DFT results

Within r²SCAN+U+rVV10, FeSb3O6 (space group P21/c) is found to have a site magnetic moment (max.) of 3.88 Bohr magnetons, a saturation magnetisation μ_0M_s of 0.00 T and an energy advantage of parallel spin alignment over the best alternative arrangement of -88 meV per magnetic atom. Zr3Te4 (space group P63/m) was studied in r²SCAN+rVV10, where its calculated E_gap equals 0.00 eV. A (110)-oriented surface of chalcopyrite CdSiAs2 was studied in r2SCAN, where its surface ionization potential (IP) equals 5.43 eV. MnAg2SiSe4 (space group Pmn21) (300 K) was studied in r²SCAN+rVV10, where its cutoff frequency for 50% of the phonon heat transport in 100 nm grains equals 27 cm⁻¹ and its cutoff frequency for 90% of the phonon heat transport in 100 nm grains equals 126 cm⁻¹. Within r2SCAN, Zn4Au2Cu3 (space group C2/m) (remark: metallic, and in good metals electrons carry most of the heat) is found to have a bulk modulus divided by modulus of rigidity of 4.16, a longitudinal wave speed c_L of 4.00 km s⁻¹, a shear sound velocity of 1.71 km s⁻¹, an average sound velocity of 1.93 km s⁻¹, a Debye characteristic temperature of 240 K and a κ_min of 0.72 W/(m·K). Within PBEsol, KNbTe2 (space group P-6m2) is found to have a Hill-averaged shear modulus G_H of 27.10 GPa, a VRH Young's modulus of 68.34 GPa, an elastic modulus C11 of 86.36 GPa, an elastic modulus C12 of 30.71 GPa and an elastic modulus C13 of 26.72 GPa. Electrons in Ge2OF5 (space group C2/m) was studied in r²SCAN+SOC, where its Seebeck coefficient at 900 K and a carrier concentration of 1e+18 cm⁻³ equals -568 μV K⁻¹, its Seebeck coefficient at 900 K and a carrier concentration of 1e+19 cm⁻³ equals -371 μV K⁻¹, its Seebeck coefficient at 900 K and a carrier concentration of 1e+20 cm⁻³ equals -184 μV K⁻¹ and its Seebeck coefficient at 900 K and a carrier concentration of 1e+21 cm⁻³ equals -52 μV K⁻¹. CoGd4Cl5 (space group C2/m) was studied in r²SCAN+rVV10, where its ΔE_f equals -1.87 eV/atom.